PdPtCoFe9 (Pm, No. 6); LDA (VWN) (remark: another spin order may be lower); net moment per formula unit 26.07 μB
Al4As2S3 (Imm2, No. 44); r²SCAN+rVV10; magnetic moment per formula unit 0.00 μB
MnSrSi (P4/nmm, No. 129); r²SCAN+rVV10; total magnetic moment 0.00 μB/formula unit
ZrNb3Zn8 (P3m1); DFT (r2SCAN); total spin moment per formula unit 0.00 μB
TaON (P21/m, No. 11); DFT (r2SCAN); magnetic moment per formula unit 0.00 μB
UAc2Rb3S6 (C2/m, No. 12); r²SCAN+rVV10; magnetic moment per formula unit 3.0 μB
Al2Na2GeSb (P4mm, No. 99); vdW-DF3-opt2; total magnetic moment 0.00 μB/formula unit
BeHg3Se4 (I-42m, No. 121); r²SCANh; magnetic moment 0.00 μB/formula unit
Sn6Ru5Co (C2/m, No. 12); DFT-PBEsol (remark: doubtful; another spin order may be lower); magnetic moment per formula unit 2.42 μB
CoFeLa (Imma, No. 74); DFT-PBEsol (remark: doubtful: it relaxed to a cell whose proportions differ from the given one's by over 8%); net moment 2.24 μB/formula unit
MnTi3Sb2P6O24 (P1, No. 1); r²SCAN+U; net magnetic moment 3.00 μB/formula unit
Ti2Li2O5 (P2/m, No. 10); DFT (r2SCAN); magnetic moment 0.00 μB/formula unit
Pt3DySi2 (Imma, No. 74); DFT (r2SCAN) (remark: 4f moments left out; the magnetic order is undecided); net magnetic moment 0.29 μB per formula unit
Ir4MnY2As3 (P-4m2, No. 115); DFT (r2SCAN) (remark: not the ground state); total spin moment per formula unit 3.55 μB
Tc2WSi (Fm-3m, No. 225); DFT (r2SCAN); net moment per formula unit 0.00 μB
MnSbO4 (Cm, No. 8); r²SCAN+U; total spin moment 4.00 μB per formula unit